Calculated properties

Compound & Symmetry & Functional & Average nearest-neighbor distance around Cu (CN = 5) [Å] \\
\hline
Rb3NaCuI5 & Imm2, no. 44 & HSE06 & 2.900 \\